DFT results

Compound & Functional & Minimum interfacial distance [Å] \\
\hline
PbS(100) [Fm$\bar{3}$m] with a WN(10$\bar{1}$0) [P$\bar{6}$m2] overlayer & r2SCAN+rVV10 & 3.14 \\